Calculated properties

Q: What does CAM-B3LYP give for LuScB2O6 [R-3]?
A: The lowest optical phonon frequency at Γ (imaginary shown as negative) is 143.7 cm⁻¹.

Task: estimate the rVV10 result for GeSb2SeTe3 [R3m].
Answer: lowest optical phonon frequency at Γ (imaginary shown as negative) 32.93 cm⁻¹

Task: estimate the PET-OMAD-S+D3(BJ) (machine-learned potential) result for NaCa2SbO [P4/mmm].
Answer: lowest optical phonon frequency at Γ (imaginary shown as negative) 133.3 cm⁻¹, mean κ_lat (T = 300 K) 6.228 W m⁻¹ K⁻¹, 300 K lattice thermal conductivity (LTC) transverse to the c axis 6.459 W m⁻¹ K⁻¹, c-axis component of the lattice thermal conductivity tensor at 300 K 5.766 W m⁻¹ K⁻¹ and average κ_L at 300 K (isotopically pure) 6.311 W m⁻¹ K⁻¹

Task: estimate the PET-OMAD-S (machine-learned potential) result for antiperovskite Sr3PbO [Pm-3m].
Answer: lowest optical phonon frequency at Γ (imaginary shown as negative) 70.20 cm⁻¹

Task: estimate the PBEsol result for Be2MgCdSe4 [I-4].
Answer: lowest optical phonon frequency at Γ (imaginary shown as negative) 71.21 cm⁻¹, orientationally averaged electronic relative permittivity ε_r,∞ 6.258, polarization-averaged long-wavelength refractive index 2.502 and extraordinary minus ordinary refractive index -0.069

Task: estimate the r2SCAN result for Al2Pd3Zn [P4/mmm] (on the lattice of Mg2Pd3Zn).
Answer: lowest optical phonon frequency at Γ (imaginary shown as negative) 69.66 cm⁻¹

Task: estimate the PBEsol result for Hf2VRu [P4/mmm] (remark: not the ground state).
Answer: lowest optical phonon frequency at Γ (imaginary shown as negative) 95.68 cm⁻¹

Q: What does r2SCAN+D3(BJ) give for Mg2Al2S2Se3 [P-3m1]?
A: The lowest optical phonon frequency at Γ (imaginary shown as negative) is 39.90 cm⁻¹.

Q: What does PBEsol give for wurtz-stannite MgCu2SiSe4?
A: The lowest optical phonon frequency at Γ (imaginary shown as negative) is 41.06 cm⁻¹.

Q: What does r2SCAN give for germanium(IV) sulfide [I-42d] (+3% biaxial strain in the (001) plane)?
A: The lowest optical phonon frequency at Γ (imaginary shown as negative) is 99.32 cm⁻¹.

Task: estimate the SevenNet-l3i5 (machine-learned potential) result for MoPt2Co [P4/mmm].
Answer: lowest optical phonon frequency at Γ (imaginary shown as negative) 85.15 cm⁻¹

Task: estimate the HSE06 result for Ni2ZnSi2 [C2/m].
Answer: lowest optical phonon frequency at Γ (imaginary shown as negative) 78.50 cm⁻¹

Q: What does PBEsol give for SrPdO3 [C2/m] (+1% biaxial strain in the (010) plane)?
A: The lowest optical phonon frequency at Γ (imaginary shown as negative) is 56.02 cm⁻¹, the orientationally averaged electronic relative permittivity ε_r,∞ is 5.926 and the polarization-averaged long-wavelength refractive index is 2.434.

Task: estimate the MACE-MPA-0 (machine-learned potential) result for Cu2CdSnSeTe3 [Cm] (-3% uniaxial strain along [010]).
Answer: lowest optical phonon frequency at Γ (imaginary shown as negative) 43.21 cm⁻¹

Q: What does PBEsol give for VNO [I41md]?
A: The lowest optical phonon frequency at Γ (imaginary shown as negative) is -253.8 cm⁻¹.

Q: What does Stillinger-Weber (force field) give for Zn5S2SeTe2 [Cm] (-1% biaxial strain in the (001) plane)?
A: The lowest optical phonon frequency at Γ (imaginary shown as negative) is 73.47 cm⁻¹.

Task: estimate the PBEsol result for Sr6Cu2AuBi3 [Immm] (on the lattice of Ca6Cu2AuBi3).
Answer: lowest optical phonon frequency at Γ (imaginary shown as negative) 30.03 cm⁻¹

Q: What does SevenNet-l3i5 (machine-learned potential) give for RbCrS2 [R3m] (+2% biaxial strain in the (10-10) plane, other dimensions held)?
A: The lowest optical phonon frequency at Γ (imaginary shown as negative) is 69.15 cm⁻¹.

Task: estimate the r2SCAN result for ZnCrP2O7 [P1].
Answer: lowest optical phonon frequency at Γ (imaginary shown as negative) 52.85 cm⁻¹

Task: estimate the PBEsol result for SrCaZrPbO6 [R3] (-0.8% uniaxial strain along [1-100]).
Answer: lowest optical phonon frequency at Γ (imaginary shown as negative) 107.6 cm⁻¹, orientationally averaged electronic relative permittivity ε_r,∞ 5.050 and polarization-averaged long-wavelength refractive index 2.247

Task: estimate the PET-MAD-S 1.6 (machine-learned potential) result for CdGa4P4S [R3m].
Answer: lowest optical phonon frequency at Γ (imaginary shown as negative) 42.84 cm⁻¹

Q: What does r2SCAN+rVV10 give for ordered SnS1.5Te0.5 [P3m1] (on the lattice of Zr2S3Te)?
A: The lowest optical phonon frequency at Γ (imaginary shown as negative) is 24.97 cm⁻¹.

Task: estimate the r2SCAN result for CdIn2PbCl6 [R3].
Answer: lowest optical phonon frequency at Γ (imaginary shown as negative) 27.91 cm⁻¹, orientationally averaged electronic relative permittivity ε_r,∞ 3.945, polarization-averaged long-wavelength refractive index 1.986 and extraordinary minus ordinary refractive index -0.035

Task: estimate the PBEsol result for NaIn3P2Te2 [P-4m2].
Answer: lowest optical phonon frequency at Γ (imaginary shown as negative) 20.11 cm⁻¹